Calculated properties

LiN$_3$ [C2/m, No. 12] by DFT (PBEsol) → lowest optical phonon frequency at Γ (imaginary shown as negative) 115.0 cm⁻¹
Co$_3$O$_5$F [Pmn2$_1$, No. 31] by r2SCAN+U → calculated E$_{gap}$ 0.00 eV
Ba2PdPt3Sb4 [P-4m2] by r2SCAN meta-GGA → density of states at the Fermi level with spin-orbit coupling 0.51 per eV per atom
Fr$_2$LiYbBr$_6$ [Fm$\bar{3}$m, No. 225] by r2SCAN+rVV10 → electric field gradient V$_{zz}$ at Fr -0.159 ×10²¹ V/m², quadrupole asymmetry parameter for francium 0.00, electric field gradient V$_{zz}$ at Li 0.00 ×10²¹ V/m², electric field gradient V$_{zz}$ at Br 12.2 ×10²¹ V/m², quadrupole asymmetry parameter for bromine 0.19, magnitude of e²qQ/h at the Br site 90.9 MHz
Sr$_3$Cu$_3$Ga [C2/m, No. 12] by r2SCAN meta-GGA → 3d-projected electron count per Cu site in the occupied bands 9.8, centre of gravity of the occupied Cu 3d states with respect to the Fermi energy -3.00 eV, 4s-projected electron count per Ga site in the occupied bands 1.6, centre of gravity of the occupied Ga 4s states with respect to the Fermi energy -6.21 eV, 4p-projected electron count per Ga site in the occupied bands 3.2, centre of gravity of the occupied Ga 4p states with respect to the Fermi energy -2.08 eV
TbBiO$_3$ [R$\bar{3}$, No. 148], carriers: electrons by a model fitted to full electron-phonon transport (PBEsol, on bands fitted to HSE06's) → optimal orientation-averaged n-type S²σ from a model fitted to full e-ph matrix elements 2.9 μW/(cm K²)
Ba$_3$Mo$_2$O$_2$(PO$_4$)$_4$ [P$\bar{1}$, No. 2] by r2SCAN+U → average electron effective mass 19.00 m₀
Pd$_8$Zn$_2$Al [C2/m, No. 12] by r2SCAN meta-GGA → elastic modulus c$_{44}$ 69.7 GPa, elastic modulus c$_{55}$ 29.8 GPa, elastic modulus c$_{66}$ 70.9 GPa, elastic modulus c$_{15}$ -25.7 GPa, elastic modulus c$_{25}$ 1.9 GPa, elastic modulus c$_{35}$ 21.0 GPa
Ag$_2$AsPS$_4$ [P1, No. 1] by r2SCAN+rVV10 → 4d-projected electron count per Ag site in the occupied bands 9.8, DOS-weighted average of E − E$_{VBM}$ over occupied Ag 4d states -3.37 eV, 4s-projected electron count per As site in the occupied bands 1.8, DOS-weighted average of E − E$_{VBM}$ over occupied As 4s states -10.45 eV, 4p-projected electron count per As site in the occupied bands 2.7, 3p-projected electron count per P site in the occupied bands 2.9
beta-CdP$_2$, free holes by r2SCAN with spin–orbit coupling → 300 K Seebeck coefficient when doped to 1e+18 carriers per cubic centimeter 610 uV/K, 300 K Seebeck coefficient when doped to 1e+19 carriers per cubic centimeter 413 uV/K, 300 K Seebeck coefficient when doped to 1e+20 carriers per cubic centimeter 227 uV/K, 300 K Seebeck coefficient when doped to 1e+21 carriers per cubic centimeter 76 uV/K
La2Fe2S5 [Cmc21] by r2SCAN meta-GGA → E$_{hull}$ 23 meV/atom, crystal binding energy relative to isolated atoms 5.17 eV/atom, theoretical density 4.90 g/cm3 [experiment: density 4.76 g/cm³ (directly measured density)]
LuAlB$_2$O$_6$ [R$\bar{3}$, No. 148] by TASK → 50th-percentile optical transition energy 14.30 eV